Computed values

1. SnZnCu2SeS3 (P1), 300 K: r2SCAN frequency at which the normalised accumulated lattice thermal conductivity reaches 50% 32 cm-1, frequency at which the normalised accumulated lattice thermal conductivity reaches 90% 61 cm-1
2. Al2TeSe2 (I41md), interstitial H: r2SCAN+rVV10 with HSE06 band edges (-/+) thermodynamic transition level above the valence band edge 1.39 eV, (-/+) thermodynamic transition level below the conduction band edge 1.90 eV